Calculated properties

| compound | symmetry | theory | result |
|---|---|---|---|
| monoclinic TaNb2ZrN4 | No. 8 | GGA-PBE | unit cell volume 181.0 Å³; number of atoms in the cell 16 |
| orthorhombic Ga3Mn2NaO8 | No. 53 | PBE+U | unit cell volume (28 atoms) 314.4 Å³; volume per atom 11.23 Å³ |
| monoclinic ScYC3N6 | No. 8 | r²SCAN | unit cell volume 261.2 Å³; number of atoms in the cell 22 |
| monoclinic CsH2PO4 | No. 11 | r2SCAN+D4 | volume of the conventional unit cell (16 atoms) 227.7 Å³ |
| Sn3Ge3N8 | R3 | GGA-PBEsol | unit cell volume (hexagonal axes) 552.7 Å³; number of formula units Z 3 |
| rhombohedral SnLa2SrO6 | No. 148 | LAK | unit cell volume (hexagonal axes, Z = 3) 480.9 Å³ |
| orthorhombic Lu7Te | No. 63 | r²SCAN | unit cell volume 899.2 Å³; number of formula units Z 4; volume per atom 28.10 Å³ |
| orthorhombic ordered BaLaSb0.75As0.25 | No. 38 | r2SCAN+SOC | conventional cell volume (24 atoms) 898.8 Å³ |